First-principles data

At the r²SCAN level, V₅As₃ [I4/mcm, no. 140] shows a unit cell volume of 443.8 Å³ and a number of formula units Z of 4. According to r2SCAN+rVV10, Fe2PdS4 [I4/m] has a unit-cell volume of 292.2 Å³ and a number of atoms in the cell of 14. At the r²SCAN level, Hf₃Pt₂PdZnIn₂ [Amm2, no. 38] shows a unit-cell volume (18 atoms) of 330.6 Å³ and a volume per atom of 18.37 Å³. According to GGA-PBEsol, W₈SiGe₃ [P422, no. 89] has a conventional cell volume of 178.9 Å³ and a number of atoms in the cell of 12. At the r²SCAN level, CaLaNiCu [Amm2] shows a unit-cell volume (8 atoms) of 185.8 Å³. According to r2SCAN+rVV10, AuScTe2 [P21/c] has a conventional cell volume (Z = 4) of 454.6 Å³ and a volume per atom of 28.41 Å³. At the PET-MAD-S 1.6 (machine-learned potential) level, InBTeF4 [F-43m] shows a unit cell volume (Z = 4) of 427.8 Å³ and a volume per atom of 15.28 Å³. According to r²SCAN, Al5As4P [I-4] has a cell volume V (20 atoms) of 447.2 Å³ and a volume per atom of 22.36 Å³. According to DFT-LDA, Hf2Zr2C3N [R3m] has a unit cell volume (hexagonal axes) of 289.9 Å³ and a number of formula units Z of 3. According to r²SCAN, PrNi [Cmcm] has a volume of the unit cell (8 atoms) of 177.3 Å³. At the r2SCAN+SOC level, ZrPd2Ag [I4/mmm] shows a volume of the conventional unit cell (8 atoms) of 133.5 Å³. According to GGA-PBEsol, SnPt₃Ge₂ [P6/mmm, no. 191] has a volume of the conventional unit cell (6 atoms) of 111.6 Å³. According to GGA-PBEsol, Pd₃Zn₃SnGe [Pm, no. 6] has a cell volume of 121.9 Å³ and a number of formula units Z of 1. At the r2SCANh level, γ-silver tungsten oxide shows a volume of the conventional unit cell of 815.4 Å³, a number of atoms in the cell of 56 and a volume per atom of 14.56 Å³. At the SCAN level, zinc-blende germanium carbide [F4̄3m, no. 216] shows a cell volume of 95.83 Å³, a number of formula units Z of 4 and a volume per atom of 11.98 Å³. At the r2SCAN+rVV10 level, Rb₄Ca₃WO₈ [P6₃/mmc, no. 194] shows a cell volume V of 510.7 Å³ and a number of formula units Z of 2.